formula & symmetry & theory & remark & Pugh's ratio B/G & longitudinal speed of sound [km s⁻¹] & speed of sound (transverse waves) [km s⁻¹] & mean acoustic wave velocity [km s⁻¹] & Debye temperature [K] & amorphous limit of the lattice thermal conductivity [W m-1 K-1] \\
\hline
NbIrSe4 & Cm & r²SCAN+rVV10 & - & 2.11 & 3.12 & 1.68 & 1.88 & 200 & 0.46 \\
GaRuV4 & P4/mmm & r2SCAN meta-GGA & metallic, and in good metals electrons carry most of the heat & 1.67 & 6.63 & 3.83 & 4.25 & 529 & 1.4 \\
BaPd4Pt & Cmmm & r2SCAN meta-GGA & metallic, and in good metals electrons carry most of the heat & 2.54 & 4.13 & 2.10 & 2.35 & 261 & 0.64 \\
Ga3Ir2Y2 & C2/m & r2SCAN meta-GGA & metallic, and in good metals electrons carry most of the heat & 2.37 & 4.34 & 2.26 & 2.53 & 283 & 0.70 \\
FePd7 & Fm-3m & r2SCAN meta-GGA & metallic, and in good metals electrons carry most of the heat & 3.02 & 4.87 & 2.34 & 2.63 & 319 & 0.89 \\
CoCaGe3 & I4mm & r2SCAN meta-GGA & metallic, and in good metals electrons carry most of the heat & 2.25 & 4.98 & 2.63 & 2.94 & 335 & 0.83 \\
GaTlSe2 & I4/mcm & r²SCAN+rVV10 & - & 1.93 & 2.92 & 1.62 & 1.80 & 181 & 0.39 \\
La5CoIn2 & Pbam & r2SCAN meta-GGA & metallic, and in good metals electrons carry most of the heat & 2.72 & 3.05 & 1.51 & 1.70 & 160 & 0.34 \\
AuRhSc2 & P4/mmm & r2SCAN meta-GGA & metallic, and in good metals electrons carry most of the heat & 3.55 & 4.47 & 2.02 & 2.28 & 259 & 0.69 \\
CoYO3 & Pnma & r²SCAN+U & - & 1.97 & 7.60 & 4.18 & 4.66 & 639 & 1.9 \\
Pb3GeO5 & P21 & r2SCAN meta-GGA & - & 1.20 & 2.78 & 1.75 & 1.93 & 222 & 0.52 \\
In3TiZr2 & Cmmm & r2SCAN meta-GGA & metallic, and in good metals electrons carry most of the heat & 1.72 & 4.79 & 2.74 & 3.05 & 328 & 0.75 \\